DFT results

r²SCAN gives Lu3Fe2Si3 (space group Cmcm) a formation energy from the elements of -0.65 eV atom⁻¹.

r²SCAN predicts that La2PdCu2 (space group C2/m) has a lanthanum 5d density of states at the Fermi energy per eV per lanthanum atom of 0.91, a lanthanum 4f density of states at the Fermi energy per eV per lanthanum atom of 0.084, a palladium 4d density of states at the Fermi energy per eV per palladium atom of 0.11 and a copper 3d density of states at the Fermi energy per eV per copper atom of 0.066.

r²SCAN gives K2CaV2O7 (space group P-1) an electron mass 24° off the [110] direction of 12 m_e and an electron mass 12° off the [1−10] direction of 14 m_e.

r²SCAN predicts that a (001)-oriented surface of SrAu2Sn2 (space group P4/nmm) (terminated by half a plane of Au over Sn) has a vacuum work function of 4.57 eV.

revTPSS predicts that a (10-10)-oriented surface of CsMo3Te3 (space group P63/m) (8.7 Å film) (remark: doubtful: it includes the strain energy of another functional's geometry) has an E_surf of 0.12 J/m^2.

HSE06 gives a phosphorus self-interstitial in BeSnP2 (space group I-42d) a transition level ε(+1/-1) measured from the VBM of 1.24 eV and a transition level ε(+1/-1) measured down from the CBM of 0.40 eV.

r²SCAN gives AgRu(SO4)2 (space group C2/m) a mean-field critical temperature of 61 K, a Weiss constant θ of -63 K, an energy width of the spin-wave spectrum of 32 meV and a maximum magnon velocity of 25 km/s.

r2SCAN+rVV10 predicts that Ga12Ge46As11Se31 glass (at.%) (remark: a learned potential made the glass) has a harmonic specific heat at 500 K of 0.328 kJ/(kg K) and a harmonic specific heat at 600 K of 0.330 kJ/(kg K).

r²SCAN predicts that Pt3Si (space group C2/m) has a λe-ph of 0.13, a percentage of the electron-phonon coupling constant λ from the three lowest branches of 23 %, a superconducting transition temperature of 0.00 K, an anisotropic Tc of 0.00 K, a renormalized Sommerfeld coefficient γ0(1 + λep) of 1.6 mJ/(K² mol of formula units) and a N(EF) for both spins of 0.15 per eV per atom.

r²SCAN gives La2MnFe2 (space group C2/m) (remark: metallic, and in good metals electrons carry most of the heat) a bulk modulus divided by modulus of rigidity of 2.28, a longitudinal sound velocity of 3.46 km/s, a transverse acoustic velocity of 1.82 km/s, an average acoustic velocity of 2.04 km/s, a Debye temp. of 215 K and a minimum lattice thermal conductivity of 0.50 W m-1 K-1.

r²SCAN predicts that Mg6Zn2In (space group Immm) has an unscreened Drude plasma frequency ħω_p of 5.65 eV, a smallest principal Drude plasma energy ħω_p of 5.40 eV, a lowest volume plasmon energy Ep of 11.44 eV, a localised surface plasmon Q factor (−ε1/ε2) for 633 nm light of 1.6, an opaque-surface solar absorptance α_sol of 17 % and a daylight transmission at 10 nm thickness of 17 %.

r2SCAN+rVV10 gives NaAgNpCl6 (space group P-31c) a saturation magnetisation μ_0M_s of 0.15 T.

r²SCAN gives a (001)-oriented surface of CuAs2 (space group P21/c) (terminated by CuAs over As, from the bulk band edges) a surface electron affinity χ of 4.28 eV.

MACE-MPA-0 (machine-learned potential) gives Sr3TiAl2O9 (space group P-3m1) (+1% biaxial strain in the (0001) plane) a lowest q = 0 optical phonon frequency ν_opt (minus sign if imaginary) of 106.8 cm^-1.

r²SCAN predicts that NiPt3 (space group Pmmn) has a magnetic moment per atom of 0.46 μ_B/atom.

r2SCAN with HSE06 band edges gives largely disordered CaZr on amorphous HfO2 with 2 O/nm² between them (remark: a learned potential made the glass; doubtful) a Schottky barrier height for holes of 4.61 eV.

r2SCAN+rVV10 with HSE06 band edges predicts that lithium oxide (111)/Ca2Pt3O8(0001) has a valence band discontinuity ΔEv (positive if higher in Li2O) of 1.30 eV and a conduction band discontinuity ΔEc (positive if higher in Li2O) of 5.01 eV.

r²SCAN predicts that Tm3PbC (space group Pm-3m) has a ratio of absorption cross-section to particle volume for a small sphere suspended in water at wavelengths of 400 to 700 nm of 14 μm²/μm³ and a ratio of absorption cross-section to particle volume for a small sphere suspended in water at wavelengths of 700 to 1350 nm of 4.8 μm²/μm³.

r²SCAN predicts that c-Zr3N4 (space group I-43d) has a longitudinal piezoelectric e constant maximised over direction of 0.99 C/m², a maximum longitudinal piezoelectric strain coefficient of 5.0 pC/N, a maximum piezoelectric strain constant in shear of 8.6 pC/N, a magnitude of the piezoelectric charge constant under hydrostatic pressure of 0.0 pC/N, a longitudinal g_max of 12.5 mV m/N and a max. thickness-mode k² of 0.8 %.

r²SCAN gives TiWCoCu (space group Pmmm) (+1% uniaxial strain along [001]) a largest Ti–ligand distance in the first coordination shell of 2.734 Å.

r²SCAN gives BaSrLaBiO6 (space group Pc) (at 300 K) a cubic anharmonic force as a percentage of the harmonic force at classical thermal displacements of 16, a percentage contribution of four-phonon processes to the scattering of heat-carrying phonons of 24 and a percentage contribution of tunneling to thermal conductivity of 32.

r2SCAN+rVV10 predicts that La2AlSe5 (space group P1) has a V/N of 25.8 Å3/atom.

r²SCAN predicts that Ti2Cu2GeSiAs2 (space group P-4m2) has a 3d orbital population per Ti atom (occupied states) of 3.0, a centre of gravity of the occupied Ti 3d states with respect to the Fermi energy of -2.39 eV, a 3d orbital population per Cu atom (occupied states) of 9.7, a centre of gravity of the occupied Cu 3d states with respect to the Fermi energy of -3.72 eV, a 4s orbital population per Ge atom (occupied states) of 1.3 and a centre of gravity of the occupied Ge 4s states with respect to the Fermi energy of -9.36 eV.

r²SCAN predicts that Y3Cu2Ga3 (space group Cmcm) has an elastic stiffness constant C44 of 42.6 GPa, an elastic stiffness constant C55 of 61.7 GPa and an elastic stiffness constant C66 of 50.1 GPa.

r2SCAN+rVV10 gives NH4ScF4 (space group Pnma) an average QTAIM charge of N of -1.17 e, an average QTAIM charge of H of 0.51 e, an average QTAIM charge of Sc of 2.26 e and an average QTAIM charge of F of -0.78 e.

r²SCAN gives a self-trapped hole in Bi4Ge3O12 (space group I-43d) a self-trapping energy EST of 0.36 eV, a trap level above the valence band edge of 0.96 eV and a strain energy of the distorted lattice of 0.60 eV.

HSE06 gives Tl3CrSb2Te6 (space group C2/m) a calculated bandgap energy of 0.08 eV.

r²SCAN gives Mo5CrSi2 (space group P-4m2) a Fermi-level density of states of 0.48 per eV per atom.

r²SCAN gives VW2 (space group I4/mmm) (remark: without LO-TO splitting) a top zone-centre optical mode of 312 cm^-1.

r²SCAN predicts that beta-PdZn (space group P4/mmm) has a ρ(300 K) of 3.9 μΩ cm.

r²SCAN predicts that CsOsWO6 (space group Imma) has an AFM–PM transition temperature TN of 117 K, a mean-field critical temperature of 340 K, a Weiss constant θ of -317 K, an energy width of the spin-wave spectrum of 71 meV, a maximum magnon velocity of 41 km/s and a spin-wave velocity along the slowest direction of 9.8 km/s.

r²SCAN predicts that Sc2HfRh2 (space group P-3m1) has a formation energy from the elements of -0.79 eV atom⁻¹.